{"formula": "AgCuAs2O6", "sg": "C2/c", "xc": "DFT (r2SCAN)", "maximum phonon frequency [cm⁻¹]": 926, "frequency of the highest longitudinal optical (LO) mode at the Γ point [cm⁻¹]": 913, "phonon band centre [cm⁻¹]": 338, "Debye temperature Θ_D based on the mean phonon frequency ⟨ω⟩ [K]": 648, "width of the largest phonon bandgap [cm⁻¹]": 141, "E_ZPE [meV/atom]": 62.8}
{"formula": "BaAl4As2O12", "sg": "I4/m", "xc": "DFT (r2SCAN)", "maximum phonon frequency [cm⁻¹]": 876, "frequency of the highest longitudinal optical (LO) mode at the Γ point [cm⁻¹]": 869, "phonon band centre [cm⁻¹]": 465, "Debye temperature Θ_D based on the mean phonon frequency ⟨ω⟩ [K]": 892, "width of the largest phonon bandgap [cm⁻¹]": 0, "E_ZPE [meV/atom]": 86.4}